{"compound": "Ge6Se5Te", "space_group": "C2/m", "system": "+1% uniaxial deformation along [010]", "method": "r2SCAN", "maximum first-shell bond length around germanium [angstrom]": 3.167, "avg. transverse strain εT [%]": -0.338}